Simulation summary

| formula | space group | functional | result | experiment |
|---|---|---|---|---|
| PtCu<sub>2</sub>Y<sub>2</sub>Ba<sub>3</sub>O<sub>10</sub> | C2/m, No. 12 | r2SCAN meta-GGA | average linear thermal expansivity at T = 300 K 10.6 ppm/K; mean coefficient of linear thermal expansion from 300 to 1000 K 11.7 ppm/K; fully quasi-harmonic thermal expansion coefficient at 300 K 11.2 ppm/K; thermodynamic Gruneisen parameter (300 K) 1.49; thermal pressure coefficient γ<sub>V</sub> at 300 K 3.5 MPa/K; ΔV<sub>ZP</sub>/V<sub>static</sub> 0.64 % of volume | - |
| alpha-gallium oxide | R-3c, No. 167 | r2SCAN meta-GGA | average linear thermal expansivity at T = 300 K 7.0 ppm/K; mean coefficient of linear thermal expansion from 300 to 1000 K 8.6 ppm/K; fully quasi-harmonic thermal expansion coefficient at 300 K 7.2 ppm/K; thermodynamic Gruneisen parameter (300 K) 1.51; thermal pressure coefficient γ<sub>V</sub> at 300 K 4.8 MPa/K; ΔV<sub>ZP</sub>/V<sub>static</sub> 0.78 % of volume | linear thermal expansion coefficient = 11 10⁻⁶/K (α (corundum), powder, along c) |
| Mg31ZnO32 | Pm-3m | r2SCAN meta-GGA | average linear thermal expansivity at T = 300 K 10.8 ppm/K; mean coefficient of linear thermal expansion from 300 to 1000 K 13.1 ppm/K; fully quasi-harmonic thermal expansion coefficient at 300 K 11.3 ppm/K; thermodynamic Gruneisen parameter (300 K) 1.59; thermal pressure coefficient γ<sub>V</sub> at 300 K 5.2 MPa/K; ΔV<sub>ZP</sub>/V<sub>static</sub> 1.15 % of volume | - |
| Pt | Fm-3m | r2SCAN meta-GGA | average linear thermal expansivity at T = 300 K 9.8 ppm/K; mean coefficient of linear thermal expansion from 300 to 1000 K 10.2 ppm/K; fully quasi-harmonic thermal expansion coefficient at 300 K 10.6 ppm/K; electronic component α<sub>e</sub> of the coefficient of thermal expansion 0.2 ppm/K; thermodynamic Gruneisen parameter (300 K) 2.85; thermal pressure coefficient γ<sub>V</sub> at 300 K 7.8 MPa/K | linear thermal expansion coefficient = 9 10⁻⁶/K (face-centered cubic), Grüneisen parameter = 2.54 (fcc) |
| SnZnLa | P6<sub>3</sub>/mmc, No. 194 | r2SCAN meta-GGA | average linear thermal expansivity at T = 300 K 12.2 ppm/K; fully quasi-harmonic thermal expansion coefficient at 300 K 13.0 ppm/K; thermodynamic Gruneisen parameter (300 K) 1.47; thermal pressure coefficient γ<sub>V</sub> at 300 K 2.3 MPa/K; ΔV<sub>ZP</sub>/V<sub>static</sub> 0.32 % of volume; 300 K volume 26.60 Å³/atom | - |
| Zr<sub>5</sub>Sb<sub>4</sub> | P6<sub>3</sub>/mcm, No. 193 | r2SCAN meta-GGA | average linear thermal expansivity at T = 300 K 10.8 ppm/K; mean coefficient of linear thermal expansion from 300 to 1000 K 11.2 ppm/K; fully quasi-harmonic thermal expansion coefficient at 300 K 11.5 ppm/K; electronic component α<sub>e</sub> of the coefficient of thermal expansion 0.1 ppm/K; thermodynamic Gruneisen parameter (300 K) 1.98; thermal pressure coefficient γ<sub>V</sub> at 300 K 3.6 MPa/K | - |
| Sn<sub>3</sub>La<sub>5</sub> | P6<sub>3</sub>/mcm, No. 193 | r2SCAN meta-GGA | average linear thermal expansivity at T = 300 K 9.8 ppm/K; fully quasi-harmonic thermal expansion coefficient at 300 K 10.2 ppm/K; thermodynamic Gruneisen parameter (300 K) 1.15; thermal pressure coefficient γ<sub>V</sub> at 300 K 1.4 MPa/K; ΔV<sub>ZP</sub>/V<sub>static</sub> 0.19 % of volume; 300 K volume 35.09 Å³/atom | - |
| Al<sub>7</sub>GaN<sub>8</sub> | Cm, No. 8 | r2SCAN meta-GGA | average linear thermal expansivity at T = 300 K 3.1 ppm/K; mean coefficient of linear thermal expansion from 300 to 1000 K 4.9 ppm/K; fully quasi-harmonic thermal expansion coefficient at 300 K 3.2 ppm/K; thermodynamic Gruneisen parameter (300 K) 0.79; thermal pressure coefficient γ<sub>V</sub> at 300 K 1.9 MPa/K; ΔV<sub>ZP</sub>/V<sub>static</sub> 0.79 % of volume | - |
| GaO (gallium monoxide) | P4<sub>1</sub>2<sub>1</sub>2, No. 92 | r2SCAN meta-GGA | average linear thermal expansivity at T = 300 K 0.0 ppm/K; mean coefficient of linear thermal expansion from 300 to 1000 K 1.3 ppm/K; fully quasi-harmonic thermal expansion coefficient at 300 K 0.0 ppm/K; thermodynamic Gruneisen parameter (300 K) 0.01; thermal pressure coefficient γ<sub>V</sub> at 300 K 0.01 MPa/K; ΔV<sub>ZP</sub>/V<sub>static</sub> 0.55 % of volume | - |
| Rh<sub>4</sub>YB<sub>4</sub> | P4<sub>2</sub>/nmc, No. 137 | r2SCAN meta-GGA | average linear thermal expansivity at T = 300 K 8.0 ppm/K; mean coefficient of linear thermal expansion from 300 to 1000 K 9.2 ppm/K; fully quasi-harmonic thermal expansion coefficient at 300 K 8.3 ppm/K; thermodynamic Gruneisen parameter (300 K) 1.90; thermal pressure coefficient γ<sub>V</sub> at 300 K 5.7 MPa/K; ΔV<sub>ZP</sub>/V<sub>static</sub> 0.63 % of volume | - |
| HfGeO4 | I41/a | r2SCAN meta-GGA | average linear thermal expansivity at T = 300 K 4.7 ppm/K; mean coefficient of linear thermal expansion from 300 to 1000 K 6.0 ppm/K; fully quasi-harmonic thermal expansion coefficient at 300 K 4.8 ppm/K; thermodynamic Gruneisen parameter (300 K) 1.13; thermal pressure coefficient γ<sub>V</sub> at 300 K 3.2 MPa/K; ΔV<sub>ZP</sub>/V<sub>static</sub> 0.62 % of volume | - |
| L12 Fe<sub>3</sub>Ge | - | r2SCAN meta-GGA | average linear thermal expansivity at T = 300 K 11.7 ppm/K; mean coefficient of linear thermal expansion from 300 to 1000 K 12.3 ppm/K; fully quasi-harmonic thermal expansion coefficient at 300 K 12.4 ppm/K; electronic component α<sub>e</sub> of the coefficient of thermal expansion -0.1 ppm/K; thermodynamic Gruneisen parameter (300 K) 1.74; thermal pressure coefficient γ<sub>V</sub> at 300 K 5.5 MPa/K | - |